r2SCAN predicts that Zn3Hg2Te5 in R3m has a conventional cell volume (hexagonal axes, 30 atoms) of 936.8 Å³.